Computed values

At the HSE06 level, Cl_i in a-O0.6364Zr0.1818Al0.1818 (mean over sites, Fermi level at the valence band's top, against Cl2 molecules) (remark: this method failed its lab check; a learned potential made the glass) shows a formation energy E^f[X^q] at q = +1 of 0.17 eV, a formation energy E^f[X^q] at q = 0 of 2.23 eV and a formation energy E^f[X^q] at q = -1 of 3.38 eV. According to r²SCAN, S_Si in a-N-Si (42.9 at.% Si, balance N) (mean over sites, Fermi level at the valence band's top, against orthorhombic S8 and Si) (remark: the same calculation in HSE06 failed its lab check in oxides; a learned potential made the glass) has a formation energy E^f[X^q] at q = +2 of 5.41 eV, a formation energy E^f[X^q] at q = +1 of 5.74 eV, a formation energy E^f[X^q] at q = 0 of 5.62 eV and a formation energy E^f[X^q] at q = -1 of 7.71 eV. At the RPA+ on HSE06's orbitals level, neutral V_F in rock-salt FRb (net charge 0, unpaired electrons: 1) (remark: not checked against measurements) shows an E_form vs. ½ F2(g) of 6.50 eV. According to r²SCAN, Mo_Si in a-O0.6667Hf0.1667Si0.1667 (mean over sites, Fermi level at the valence band's top, against bcc Mo and Si) (remark: the same calculation in HSE06 failed its lab check; a learned potential made the glass) has a formation energy E^f[X^q] at q = +2 of 0.37 eV, a formation energy E^f[X^q] at q = +1 of 1.84 eV, a formation energy E^f[X^q] at q = 0 of 4.26 eV and a formation energy E^f[X^q] at q = -1 of 7.61 eV.